DFT results

When amorphous Nb66Ta13Zn8Te13 oxide is calculated with r2SCAN with HSE06's shift (remark: a learned potential made the glass), the computed optical gap E$_{opt}$ from Tauc extrapolation is 4.152 eV and the RI at 633 nm is 2.132.
We ran HSE06 on MgZn2CdTe2Se2 in Pm and found that its computed energy band gap is 1.48 eV.